DFT results

According to HSE06 with spin–orbit coupling, electrons in the conduction band of SrSeO3 (Pnma) has a Seebeck coefficient at 300 K (doping 1e+18 per cm³) of -713 μV/K, a Seebeck coefficient at 300 K (doping 1e+19 per cm³) of -515 μV/K, a Seebeck coefficient at 300 K (doping 1e+20 per cm³) of -317 μV/K and a Seebeck coefficient at 300 K (doping 1e+21 per cm³) of -118 μV/K. According to HSE06 with spin–orbit coupling, electrons in the conduction band of inverse perovskite Rb3AuO has a Seebeck coefficient at 300 K (doping 1e+18 per cm³) of -477 μV/K, a Seebeck coefficient at 300 K (doping 1e+19 per cm³) of -282 μV/K, a Seebeck coefficient at 300 K (doping 1e+20 per cm³) of -113 μV/K and a Seebeck coefficient at 300 K (doping 1e+21 per cm³) of -30 μV/K. At the r²SCAN with spin–orbit coupling level, holes in Sn2Sb2Te4S (P-3m1) (remark: The undoped crystal's own electrons and holes change the coefficient by 10 μV/K or more up to 10¹⁸ per cm³ at 300 K, up to 10¹⁹ at 600 K and up to 10²⁰ at 900 K, and the second set's often at heavier doping and lower temperature too. Those values hang on the gap, and on giving electrons and holes the same relaxation time. r2SCAN usually makes a gap too narrow. HSE06 gives these bands a gap of 0.11 eV) shows a Seebeck coefficient at 300 K (doping 1e+18 per cm³) of 164 μV/K, a Seebeck coefficient at 300 K (doping 1e+19 per cm³) of 146 μV/K, a Seebeck coefficient at 300 K (doping 1e+20 per cm³) of 108 μV/K and a Seebeck coefficient at 300 K (doping 1e+21 per cm³) of 39 μV/K. According to r²SCAN with spin–orbit coupling, holes in BaAu2SiSe3S (P1) (remark: The undoped crystal's own electrons and holes change the coefficient by 10 μV/K or more up to 10¹⁸ per cm³ at 900 K, and the second set's often at heavier doping and lower temperature too. Those values hang on the gap, and on giving electrons and holes the same relaxation time. r2SCAN usually makes a gap too narrow. HSE06 gives these bands a gap of 1.41 eV) has a Seebeck coefficient at 300 K (doping 1e+18 per cm³) of 422 μV/K, a Seebeck coefficient at 300 K (doping 1e+19 per cm³) of 228 μV/K and a Seebeck coefficient at 300 K (doping 1e+20 per cm³) of 74 μV/K. At the r²SCAN with spin–orbit coupling level, electrons in the conduction band of LiBrO4·3H2O (P63mc) shows a Seebeck coefficient at 300 K (doping 1e+18 per cm³) of -481 μV/K, a Seebeck coefficient at 300 K (doping 1e+19 per cm³) of -286 μV/K, a Seebeck coefficient at 300 K (doping 1e+20 per cm³) of -116 μV/K and a Seebeck coefficient at 300 K (doping 1e+21 per cm³) of -29 μV/K. At the HSE06 with spin–orbit coupling level, holes in Bi-I shows a Seebeck coefficient at 300 K (doping 1e+18 per cm³) of -74 μV/K, a Seebeck coefficient at 300 K (doping 1e+19 per cm³) of -35 μV/K, a Seebeck coefficient at 300 K (doping 1e+20 per cm³) of 151 μV/K and a Seebeck coefficient at 300 K (doping 1e+21 per cm³) of 73 μV/K. According to r²SCAN with spin–orbit coupling, electrons in the conduction band of BaTi4O9 (barium titanium oxide) (Pmmn) has a Seebeck coefficient at 300 K (doping 1e+18 per cm³) of -624 μV/K, a Seebeck coefficient at 300 K (doping 1e+19 per cm³) of -426 μV/K, a Seebeck coefficient at 300 K (doping 1e+20 per cm³) of -234 μV/K and a Seebeck coefficient at 300 K (doping 1e+21 per cm³) of -77 μV/K. According to r²SCAN with spin–orbit coupling, holes in Ba2SiTe4 (P21/m) has a Seebeck coefficient at 300 K (doping 1e+18 per cm³) of 446 μV/K, a Seebeck coefficient at 300 K (doping 1e+19 per cm³) of 255 μV/K, a Seebeck coefficient at 300 K (doping 1e+20 per cm³) of 105 μV/K and a Seebeck coefficient at 300 K (doping 1e+21 per cm³) of 23 μV/K. According to HSE06 with spin–orbit coupling, electrons in NH4BePO4 (Pna21) has a Seebeck coefficient at 300 K (doping 1e+18 per cm³) of -414 μV/K, a Seebeck coefficient at 300 K (doping 1e+19 per cm³) of -222 μV/K and a Seebeck coefficient at 300 K (doping 1e+20 per cm³) of -73 μV/K. At the HSE06 with spin–orbit coupling level, electrons in BaCa(CO3)2 (P321) shows a Seebeck coefficient at 300 K (doping 1e+18 per cm³) of -494 μV/K, a Seebeck coefficient at 300 K (doping 1e+19 per cm³) of -298 μV/K, a Seebeck coefficient at 300 K (doping 1e+20 per cm³) of -124 μV/K and a Seebeck coefficient at 300 K (doping 1e+21 per cm³) of -27 μV/K. According to r²SCAN with spin–orbit coupling, electrons in AgCuGa2Se4 (I-4) (remark: The undoped crystal's own electrons and holes change the coefficient by 10 μV/K or more up to 10¹⁸ per cm³ at 900 K, and the second set's often at heavier doping and lower temperature too. Those values hang on the gap, and on giving electrons and holes the same relaxation time. r2SCAN usually makes a gap too narrow. HSE06 gives these bands a gap of 1.28 eV) has a Seebeck coefficient at 300 K (doping 1e+18 per cm³) of -188 μV/K and a Seebeck coefficient at 300 K (doping 1e+19 per cm³) of -62 μV/K. According to r²SCAN with spin–orbit coupling, electrons in the conduction band of Ca2HfO4 (calcium hafnium oxide) (Pbam) has a Seebeck coefficient at 300 K (doping 1e+18 per cm³) of -458 μV/K, a Seebeck coefficient at 300 K (doping 1e+19 per cm³) of -264 μV/K, a Seebeck coefficient at 300 K (doping 1e+20 per cm³) of -101 μV/K and a Seebeck coefficient at 300 K (doping 1e+21 per cm³) of -28 μV/K. At the HSE06 with spin–orbit coupling level, holes in PtGeO4 (C2/m) shows a Seebeck coefficient at 300 K (doping 1e+18 per cm³) of 706 μV/K, a Seebeck coefficient at 300 K (doping 1e+19 per cm³) of 508 μV/K, a Seebeck coefficient at 300 K (doping 1e+20 per cm³) of 312 μV/K and a Seebeck coefficient at 300 K (doping 1e+21 per cm³) of 139 μV/K. At the r²SCAN with spin–orbit coupling level, holes in RbLuSe2 (R-3m) shows a Seebeck coefficient at 300 K (doping 1e+18 per cm³) of 440 μV/K, a Seebeck coefficient at 300 K (doping 1e+19 per cm³) of 249 μV/K, a Seebeck coefficient at 300 K (doping 1e+20 per cm³) of 100 μV/K and a Seebeck coefficient at 300 K (doping 1e+21 per cm³) of 33 μV/K. According to r²SCAN with spin–orbit coupling, electrons in the conduction band of Ba3Nb6Si4O26 (P-62m) has a Seebeck coefficient at 300 K (doping 1e+18 per cm³) of -634 μV/K, a Seebeck coefficient at 300 K (doping 1e+19 per cm³) of -435 μV/K, a Seebeck coefficient at 300 K (doping 1e+20 per cm³) of -237 μV/K and a Seebeck coefficient at 300 K (doping 1e+21 per cm³) of -34 μV/K. According to r²SCAN with spin–orbit coupling, holes in Na2Cu4S3 (sodium copper sulfide) (C2/m) (remark: The undoped crystal's own electrons and holes change the coefficient by 10 μV/K or more up to 10¹⁹ per cm³ at 300 K, up to 10²⁰ at 600 K and up to 10²⁰ at 900 K, and the second set's often at heavier doping and lower temperature too. Those values hang on the gap, and on giving electrons and holes the same relaxation time. r2SCAN usually makes a gap too narrow. HSE06 gives these bands a gap of 0.78 eV) has a Seebeck coefficient at 300 K (doping 1e+18 per cm³) of 176 μV/K, a Seebeck coefficient at 300 K (doping 1e+19 per cm³) of 290 μV/K, a Seebeck coefficient at 300 K (doping 1e+20 per cm³) of 134 μV/K and a Seebeck coefficient at 300 K (doping 1e+21 per cm³) of 28 μV/K. According to HSE06 with spin–orbit coupling, holes in KSe3 (potassium selenide) (C2) has a Seebeck coefficient at 300 K (doping 1e+18 per cm³) of 480 μV/K, a Seebeck coefficient at 300 K (doping 1e+19 per cm³) of 285 μV/K, a Seebeck coefficient at 300 K (doping 1e+20 per cm³) of 118 μV/K and a Seebeck coefficient at 300 K (doping 1e+21 per cm³) of 42 μV/K. At the r²SCAN with spin–orbit coupling level, holes in melilite-type Sr2MgSi2O7 shows a Seebeck coefficient at 300 K (doping 1e+18 per cm³) of 759 μV/K, a Seebeck coefficient at 300 K (doping 1e+19 per cm³) of 561 μV/K, a Seebeck coefficient at 300 K (doping 1e+20 per cm³) of 364 μV/K and a Seebeck coefficient at 300 K (doping 1e+21 per cm³) of 171 μV/K. According to HSE06 with spin–orbit coupling, holes in Sc2Se3 (scandium selenide) (Fddd) has a Seebeck coefficient at 300 K (doping 1e+18 per cm³) of 443 μV/K, a Seebeck coefficient at 300 K (doping 1e+19 per cm³) of 250 μV/K and a Seebeck coefficient at 300 K (doping 1e+20 per cm³) of 90 μV/K. At the r²SCAN with spin–orbit coupling level, holes in hexagonal BaTiO3 (P63/mmc) shows a Seebeck coefficient at 300 K (doping 1e+18 per cm³) of 613 μV/K, a Seebeck coefficient at 300 K (doping 1e+19 per cm³) of 416 μV/K, a Seebeck coefficient at 300 K (doping 1e+20 per cm³) of 224 μV/K and a Seebeck coefficient at 300 K (doping 1e+21 per cm³) of 102 μV/K. At the r²SCAN with spin–orbit coupling level, holes in Mg3ZnO4 (Cm) shows a Seebeck coefficient at 300 K (doping 1e+18 per cm³) of 732 μV/K, a Seebeck coefficient at 300 K (doping 1e+19 per cm³) of 534 μV/K, a Seebeck coefficient at 300 K (doping 1e+20 per cm³) of 339 μV/K and a Seebeck coefficient at 300 K (doping 1e+21 per cm³) of 155 μV/K. According to r²SCAN with spin–orbit coupling, electrons in Cd3TeO6 (R-3) has a Seebeck coefficient at 300 K (doping 1e+18 per cm³) of -314 μV/K, a Seebeck coefficient at 300 K (doping 1e+19 per cm³) of -136 μV/K and a Seebeck coefficient at 300 K (doping 1e+20 per cm³) of -36 μV/K. At the HSE06 with spin–orbit coupling level, holes in Zn2(AsO4)(OH) (P-1) shows a Seebeck coefficient at 300 K (doping 1e+18 per cm³) of 726 μV/K, a Seebeck coefficient at 300 K (doping 1e+19 per cm³) of 527 μV/K, a Seebeck coefficient at 300 K (doping 1e+20 per cm³) of 330 μV/K and a Seebeck coefficient at 300 K (doping 1e+21 per cm³) of 143 μV/K. According to HSE06 with spin–orbit coupling, electrons in the conduction band of tetragonal LaOF has a Seebeck coefficient at 300 K (doping 1e+18 per cm³) of -773 μV/K, a Seebeck coefficient at 300 K (doping 1e+19 per cm³) of -575 μV/K, a Seebeck coefficient at 300 K (doping 1e+20 per cm³) of -377 μV/K and a Seebeck coefficient at 300 K (doping 1e+21 per cm³) of -180 μV/K. At the r²SCAN with spin–orbit coupling level, electrons in the conduction band of Ag2Sc2ZrS6 (silver scandium zirconium sulfide) (P-31m) (remark: The undoped crystal's own electrons and holes change the coefficient by 10 μV/K or more up to 10¹⁸ per cm³ at 900 K, and the second set's often at heavier doping and lower temperature too. Those values hang on the gap, and on giving electrons and holes the same relaxation time. r2SCAN usually makes a gap too narrow. HSE06 gives these bands a gap of 1.69 eV) shows a Seebeck coefficient at 300 K (doping 1e+18 per cm³) of -550 μV/K, a Seebeck coefficient at 300 K (doping 1e+19 per cm³) of -354 μV/K, a Seebeck coefficient at 300 K (doping 1e+20 per cm³) of -172 μV/K and a Seebeck coefficient at 300 K (doping 1e+21 per cm³) of -52 μV/K. At the r²SCAN with spin–orbit coupling level, holes in Te2Se (R3m) (remark: The undoped crystal's own electrons and holes change the coefficient by 10 μV/K or more up to 10¹⁹ per cm³ at 600 K and up to 10²⁰ at 900 K, and the second set's often at heavier doping and lower temperature too. Those values, of which some even have their sign reversed, hang on the gap, and on giving electrons and holes the same relaxation time. r2SCAN usually makes a gap too narrow. HSE06 gives these bands a gap of 0.41 eV) shows a Seebeck coefficient at 300 K (doping 1e+18 per cm³) of 583 μV/K, a Seebeck coefficient at 300 K (doping 1e+19 per cm³) of 391 μV/K, a Seebeck coefficient at 300 K (doping 1e+20 per cm³) of 222 μV/K and a Seebeck coefficient at 300 K (doping 1e+21 per cm³) of 101 μV/K. According to r²SCAN with spin–orbit coupling, holes in Sr2AlSiP (P21/m) (remark: The undoped crystal's own electrons and holes change the coefficient by 10 μV/K or more up to 10¹⁸ per cm³ at 600 K and up to 10¹⁹ at 900 K, and the second set's often at heavier doping and lower temperature too. Those values hang on the gap, and on giving electrons and holes the same relaxation time. r2SCAN usually makes a gap too narrow. HSE06 gives these bands a gap of 0.73 eV) has a Seebeck coefficient at 300 K (doping 1e+18 per cm³) of 423 μV/K, a Seebeck coefficient at 300 K (doping 1e+19 per cm³) of 232 μV/K and a Seebeck coefficient at 300 K (doping 1e+20 per cm³) of 86 μV/K. At the r²SCAN with spin–orbit coupling level, electrons in Ta3S2 (Aem2) (remark: The undoped crystal's own electrons and holes change the coefficient by 10 μV/K or more up to 10²⁰ per cm³ at 300 K, up to 10²⁰ at 600 K and up to 10²¹ at 900 K, and the second set's often at heavier doping and lower temperature too. Those values, of which some even have their sign reversed, hang on the overlap, and on giving electrons and holes the same relaxation time. r2SCAN can close a real gap. HSE06 gives these bands no gap) shows a Seebeck coefficient at 300 K (doping 1e+18 per cm³) of 4 μV/K, a Seebeck coefficient at 300 K (doping 1e+19 per cm³) of -1 μV/K, a Seebeck coefficient at 300 K (doping 1e+20 per cm³) of -42 μV/K and a Seebeck coefficient at 300 K (doping 1e+21 per cm³) of -19 μV/K. At the HSE06 with spin–orbit coupling level, holes in RbNa2BO3 (Pmmn) shows a Seebeck coefficient at 300 K (doping 1e+18 per cm³) of 649 μV/K, a Seebeck coefficient at 300 K (doping 1e+19 per cm³) of 451 μV/K, a Seebeck coefficient at 300 K (doping 1e+20 per cm³) of 258 μV/K and a Seebeck coefficient at 300 K (doping 1e+21 per cm³) of 102 μV/K. At the r²SCAN with spin–orbit coupling level, electrons in the conduction band of La2O2(SO4) (C2/c) shows a Seebeck coefficient at 300 K (doping 1e+18 per cm³) of -572 μV/K, a Seebeck coefficient at 300 K (doping 1e+19 per cm³) of -375 μV/K, a Seebeck coefficient at 300 K (doping 1e+20 per cm³) of -191 μV/K and a Seebeck coefficient at 300 K (doping 1e+21 per cm³) of -92 μV/K. At the HSE06 with spin–orbit coupling level, electrons in 1T-TiSe2 (P-3m1) shows a Seebeck coefficient at 300 K (doping 1e+18 per cm³) of -16 μV/K, a Seebeck coefficient at 300 K (doping 1e+19 per cm³) of -17 μV/K, a Seebeck coefficient at 300 K (doping 1e+20 per cm³) of -28 μV/K and a Seebeck coefficient at 300 K (doping 1e+21 per cm³) of -48 μV/K. According to r²SCAN with spin–orbit coupling, holes in SrCl2·2H2O (C2/c) has a Seebeck coefficient at 300 K (doping 1e+18 per cm³) of 648 μV/K, a Seebeck coefficient at 300 K (doping 1e+19 per cm³) of 450 μV/K, a Seebeck coefficient at 300 K (doping 1e+20 per cm³) of 258 μV/K and a Seebeck coefficient at 300 K (doping 1e+21 per cm³) of 98 μV/K.